r2SCAN+D3(BJ) run on AuBa2P (Fm-3m) finished: unit cell volume (Z = 4) = 477.8 Å³
DFT (r2SCAN) run on Sn3ZnCa2 (P6_3/mmc) finished: unit cell volume = 331.2 Å³, number of atoms in the cell = 12
PET-MAD-S 1.6 (machine-learned potential) run on ordered Si0.5Sn0.5 (R3m) finished: unit cell volume (hexagonal axes, 42 atoms) = 1141 Å³
hybrid DFT (HSE06) run on HfTi2Fe3IrRh2Ga3 (Cm) finished: unit cell volume (24 atoms) = 324.1 Å³